Simulation summary

## Hf3NbPd2 (P4/mmm)
r2SCAN results
unscreened plasma energy of free electrons: 4.77 eV
least unscreened plasma energy over polarisations: 3.82 eV
lowest plasmon: 12.21 eV
plasmonic quality −ε1/ε2 at 633 nm: 0.67
sunlight absorbed by an opaque piece: 37 %
daylight through a 10 nm film: 34 %

## FeTi2O5 (Cmcm, orthorhombic)
r2SCAN results
free path beyond which half of the heat is carried at 300 K by the Boltzmann equation in r2SCAN: 45.8 nm
share of the heat-carrying phonons' scattering that is by four-phonon collisions at 300 K by the Boltzmann equation in r2SCAN: 9.9 %

## Sr3Pd3Ga2 (Cmcm, orthorhombic)
r2SCAN results
states at the Fermi level per eV per atom of its element (Sr 4d): 0.39
states at the Fermi level per eV per atom of its element (Pd 4d): 0.16
states at the Fermi level per eV per atom of its element (Ga 4s): 0.043
states at the Fermi level per eV per atom of its element (Ga 4p): 0.76

## Li5NbO5 (C2/c, monoclinic)
r2SCAN results
mean phonon frequency (Li): 401 cm-1
mean phonon frequency (Nb): 273 cm-1
mean phonon frequency (O): 419 cm-1